DFT (r2SCAN) run on HgPt7Ca2P3 [I-4m2, tetragonal] finished: unit cell volume (Z = 2) = 446.9 Å³
r2SCAN+D4 run on hübnerite (WMnO4) finished: unit cell volume = 136.2 Å³, number of formula units Z = 2
rVV10 run on LiH4AsCO3 [P2_1/c, monoclinic] finished: unit cell volume (Z = 4) = 425.1 Å³
r2SCAN+rVV10 run on Cu2La2I [P6_3/mmc, hexagonal] finished: unit cell volume (10 atoms) = 271.3 Å³, volume per atom = 27.13 Å³
DFT (r2SCAN) run on Sn2Zn2Ag3CuS8 [P1, triclinic] finished: cell volume V = 356.1 Å³, number of atoms in the cell = 16
DFT (r2SCAN) run on W2InNaO8 [P2/c, monoclinic] finished: conventional cell volume (Z = 2) = 296.2 Å³
DFT-PBE run on Al4Pt4Sm3 [Immm, orthorhombic] finished: unit-cell volume = 434.9 Å³, number of atoms in the cell = 22, volume per atom = 19.77 Å³
DFT-PBEsol run on β-Co finished: volume of the conventional unit cell (4 atoms) = 42.00 Å³, volume per atom = 10.50 Å³